Computed values

| compound | symmetry | case | functional | result |
|---|---|---|---|---|
| BaP15 | P-1 | evaluated at temperature T = 300 K | r2SCAN+rVV10 | median phonon group velocity (heat-carrying modes, minimum-κ direction) 1.5 km/s; κ-weighted median phonon lifetime for transport along the least conductive direction 18 ps |
| Ga5As3S3 | Pmm2 | evaluated at temperature T = 600 K | r²SCAN | κ-weighted median phonon group velocity for transport along the most conductive direction 2.0 km/s; median heat-carrier lifetime in the most thermally conductive direction 19 ps |